Computed values

Crystal  Symmetry  Theory  Remark  B/G  Speed of sound (longitudinal) [km/s]  v$_{t}$ [km/s]  Mean sound velocity v$_{m}$ [km/s]  Debye temperature [K]  Minimum phonon thermal conductivity [W/(m K)]
MnPd$_{5}$Ag$_{2}$  #139  r2SCAN  metallic, and in good metals electrons carry most of the heat  3.23  4.42  2.07  2.33  278  0.77
ScPd$_{2}$AgGa$_{2}$  #164  r2SCAN  metallic, and in good metals electrons carry most of the heat  2.99  4.53  2.18  2.45  287  0.77
BaAg$_{2}$SiSe$_{3}$S  #1  r2SCAN+rVV10  -  2.49  3.54  1.81  2.03  207  0.47
Sc$_{5}$Au$_{4}$Zn  #123  r2SCAN  metallic, and in good metals electrons carry most of the heat  2.44  4.22  2.17  2.43  271  0.67
Cu$_{3}$CoS$_{4}$  #121  r2SCAN  metallic, and in good metals electrons carry most of the heat  4.01  5.05  2.18  2.47  285  0.79
Nb$_{7}$Mn$_{6}$  #166  r2SCAN  metallic, and in good metals electrons carry most of the heat  1.84  5.37  3.02  3.36  399  1.0
BaZn$_{2}$V$_{2}$O$_{8}$  #148  r2SCAN  -  1.90  5.13  2.85  3.18  404  1.1
CoMn$_{5}$O$_{12}$  #12  r2SCAN+U+rVV10  -  1.52  5.62  3.33  3.69  504  1.4